First-principles data

When monoclinic La$_8$Au$_2$In [C2/m] is calculated with DFT-r2SCAN, the states at the Fermi level is 0.83 per eV per atom.
We ran DFT-r2SCAN on tetragonal Zr$_2$FeRh [P4/mmm] and found that its resistivity times mean free path along worst axis is 15.6 ×10⁻¹⁶ Ω m² and its spin polarisation of current is 54 %.
We ran r2SCAN + SOC on electrons in CdCl2-type CdBr2 [R-3m] and found that its Seebeck coefficient at 300 K (doping 1e+18 per cm³) is -336 μV/K, its Seebeck coefficient at 300 K (doping 1e+19 per cm³) is -154 μV/K and its Seebeck coefficient at 300 K (doping 1e+20 per cm³) is -42 μV/K.
When CaLaCo2Si4 [Amm2] is calculated with DFT-HSE06, the theoretical band gap is 0.00 eV.
When orthorhombic TaW$_3$Mo$_{16}$N$_{10}$ [Imm2] is calculated with DFT-r2SCAN, the theoretical band gap is 0.00 eV.
We ran DFT (LDA) on triclinic ordered GeS$_{0.5}$Se$_{1.5}$ [P$\bar{1}$] and found that its density of states within about 0.4 eV of the Fermi level is 0.401 states/eV per atom.
When monoclinic VSI [P2$_1$/m] is calculated with r2SCAN+rVV10, the mean Bader basin volume (V) is 10.3 Å³, the mean Bader basin volume (S) is 23.4 Å³ and the mean Bader basin volume (I) is 42.8 Å³.
We ran PET-MAD-S 1.6 (machine-learned potential) on hexagonal InAl$_2$C [P6$_3$/mmc] (under 4 GPa pressure) and found that its volume is 14.1 Å³/atom.
We ran r2SCAN+rVV10 shifted to the HSE06 gap on orthorhombic PBr$_7$ [Pnma] and found that its theoretical onset above band gap is 0.06 eV, its onset of direct absorption at 10 per μm is 2.64 eV, its direct absorption at 589 nm is 0.00 per μm and its efficiency of an ideal solar cell 0.5 μm thick by direct absorption is 12.7 %.
When orthorhombic BaLa$_2$In$_2$S$_7$ [Pbam] is calculated with revPBE+D3, the volume is 23.8 Å³/atom.
We ran r2SCAN with HSE06 band edges on Li on the Zn site in rhombohedral Sr$_3$ZnPdO$_6$ [R$\bar{3}$c] (remark: further charges may be stable) and found that its zero phonon line (electron capture at charge 0) is 3.10 eV, its relaxation energy (electron capture at charge 0) is 0.57 eV, its mean phonon energy (electron capture at charge 0) is 59 meV, its lower bound on the Huang Rhys factor (electron capture at charge 0) is 9.6, its classical barrier to nonradiative capture (electron capture at charge 0) is 2.82 eV and its emission peak if radiative (electron capture at charge 0) is 2.53 eV.
We ran DFT-r2SCAN on tetragonal Ba$_5$Zn$_2$In [I4/mcm] and found that its magnetisation is 0.007 T and its spin polarisation at Fermi level is 34 %.
When Rb4KNaBi2 [P-6m2] is calculated with r2SCAN+rVV10, the electron mass (in the ab plane) is 0.11 m_e and the electron mass (along c) is 0.12 m_e.
When the (210) surface of monoclinic CdZn$_{31}$O$_{16}$Se$_{16}$ [C2] is calculated with DFT-r2SCAN, the surface energy is 0.55 J/m2.
When α-CoI$_2$ [P$\bar{3}$m1] is calculated with r2SCAN+U+rVV10, the elastic constant (C11) is 62.3 GPa, the elastic constant (C12) is 22.2 GPa, the elastic constant (C13) is 7.7 GPa, the elastic constant (C33) is 24.8 GPa, the elastic constant (C44) is 6.2 GPa and the elastic constant (C14) is -1.0 GPa.
We ran DFT-r2SCAN on orthorhombic Cs$_3$PO$_3$F$_2$ [Fmm2] and found that its electron mass (along b) is 0.43 m_e, its electron mass (along a) is 0.46 m_e and its electron mass (along c) is 0.48 m_e.
We ran DFT-r2SCAN on rhombohedral Gd$_3$Pt$_4$ [R$\bar{3}$] and found that its theoretical band gap with spin-orbit coupling is 0.00 eV.
When tetragonal FeCo$_4$Ga$_3$ [P4/mmm] is calculated with DFT-r2SCAN, the formation energy is -0.20 eV/atom.
We ran r2SCAN+rVV10 on hexagonal AgAl [P6$_3$/m] (remark: doubtful) and found that its density of states within about 0.4 eV of the Fermi level is 0.180 states/eV per atom.
When Sb2TeCl [R-3m] is calculated with r2SCAN+rVV10, the volume is 32.3 Å³/atom.
When the c-BN (001)/In interface is calculated with r2SCAN with HSE06 band edges (remark: this method failed its lab check), the electron barrier is 3.18 eV and the hole barrier is 2.60 eV.
We ran DFT-r2SCAN on rhombohedral PtVS$_2$ [R$\bar{3}$m] and found that its states at Fermi level with spin-orbit coupling is 0.33 per eV per atom and its cohesive energy with spin-orbit coupling is 4.65 eV/atom.
We ran PBE0 on monoclinic Li$_4$Sr$_3$Si$_2$N$_6$ [C2/m] and found that its theoretical least direct gap is 4.11 eV, its theoretical band gap with spin-orbit coupling is 3.85 eV, its density is 3.78 g/cm³ and its energy above competing phases is 69 meV/atom.
We ran r2SCAN+rVV10 on rhombohedral ZnAlAsSe [R3m] and found that its shear modulus is 37 GPa and its Young's modulus is 95 GPa.
We ran DFT-r2SCAN on tetragonal Sc$_2$Ti$_2$SbAs [I4mm] and found that its nearest neighbours (Ti–As) is 2.75 Å, its nearest neighbours (Sc–As) is 2.80 Å and its nearest neighbours (Sc–Sb) is 2.87 Å.
When tetragonal Y$_2$Pd$_5$Cu$_2$Zn [P4/mbm] is calculated with DFT-r2SCAN, the formation energy is -0.64 eV/atom.
We ran r2SCAN+rVV10 with dielectric-dependent hybrid r2SCAN band edges on P-4m2 AlInP2(100) [zincblende (110)] on P-4m2 AlInAs2(112) [zincblende (110)], fit 3 (remark: not checked against measurements) and found that its valence offset (film less substrate) is -0.54 eV and its conduction offset (film less substrate) is 0.25 eV.
When orthorhombic Au$_8$In$_2$Sn [Immm] is calculated with DFT-r2SCAN, the mean interband ε2 from 800 to 2500 nm is 64.
We ran DFT-HSE06 on the (10$\bar{1}$0) surface of rhombohedral Sc$_4$PtNi$_2$Au [R$\bar{3}$m] (5.3 Å thin film) (remark: doubtful: it includes the strain energy of another functional's geometry) and found that its surface energy is 1.41 J/m2.
When ML α-In$_2$Se$_3$ (octahedral In down)/Al (111) is calculated with r2SCAN+rVV10, the unrelaxed work of separation is 0.782 J/m², the spacing is 2.58 Å and the work function of the contact is 4.08 eV.
We ran r2SCAN+rVV10 with HSE06 band edges on the P6$_3$/mmc Os (0001)/P$\bar{4}$m2 AlInAs$_2$ (100) [zincblende (110)] contact (remark: this method failed a lab check: a barrier's change between two metals on one substrate) and found that its electron barrier is 0.148 eV and its hole barrier is 1.25 eV.
When the (100) surface of GaAl4PAs4 [Imm2] (4.0 Å film) is calculated with DFT-r2SCAN, the surface energy is 0.69 J/m2.